crystal; symmetry; method; unit cell volume [Å³]; number of formula units Z
VSi2; I4/mmm; PET-OMAD-S (machine-learned potential); 75.08; 2